Calculated properties

With HSE06, we obtain for the hexagonal Ti<sub>6</sub>Bi<sub>2</sub>P (10-10) surface (space group P-62m) (18.8 Å film) (remark: doubtful: it includes the strain energy of another functional's geometry) a surface energy of 1.21 J/m2.